HSE06 gives Bi on the vanadium site (Bi_{V}) in CV2 [P-3m1, no. 164] (dopant: Bi, 5.56%) a mean density of states in a window of roughly ±0.4 eV centred on EF of 0.358 states/eV per atom.
SG4 gives S substituting for P in BaPt2P [I41/amd] (1 in 8) a mean density of states in a window of roughly ±0.4 eV centred on EF of 0.326 states/eV per atom.
r2SCAN predicts that CrNi3As2 [Ibam] has a mean density of states in a window of roughly ±0.4 eV centred on EF of 0.710 states/eV per atom, a spin polarization near EF of -13.17 % and a highest spin magnetic moment among all atomic sites of 2.405 μB.
r2SCAN+rVV10 predicts that Zn6Pd3ZrHf2 [Imm2, no. 44] has a mean density of states in a window of roughly ±0.4 eV centred on EF of 0.391 states/eV per atom.
OFR2 gives L12 SnNi3 [Pm-3m] a mean density of states in a window of roughly ±0.4 eV centred on EF of 0.808 states/eV per atom.
r2SCAN predicts that La2Ag3GaAl4 [P-4m2] has a mean density of states in a window of roughly ±0.4 eV centred on EF of 0.435 states/eV per atom.
PBEsol gives a neutral Te-on-Sc antisite (next to 6 Sb) in Sc3Sb2Te [P63/mmc] (48-atom cell) a mean density of states in a window of roughly ±0.4 eV centred on EF of 0.497 states/eV per atom.
HSEsol predicts that Ti4Si3Ge [P2/m, no. 10] has a mean density of states in a window of roughly ±0.4 eV centred on EF of 0.394 states/eV per atom.
r2SCAN+SOC gives As on the Nb site (As_{Nb}) in β-niobium hemicarbide [P-31m, no. 162] (1 out of 18) a mean density of states in a window of roughly ±0.4 eV centred on EF of 0.426 states/eV per atom.
vdW-DF2 gives a neutral Pt antisite on the Rh site (Pt_{Rh}) (4-fold site) in PtRh3La2P4 [C222, no. 21] (30-atom host supercell) a mean density of states in a window of roughly ±0.4 eV centred on EF of 0.473 states/eV per atom.
HSE06 gives Br on the Se site (Br_{Se}) (site 3 of 5) in W3NbSe5Te3 [P3m1, no. 156] (1 out of 15) a mean density of states in a window of roughly ±0.4 eV centred on EF of 0.327 states/eV per atom.
r2SCAN+SOC gives Zr substituting for Ti (site 2 of 4) in Ti7CuAl6 [P2/m] (1 in 14) a mean density of states in a window of roughly ±0.4 eV centred on EF of 0.845 states/eV per atom.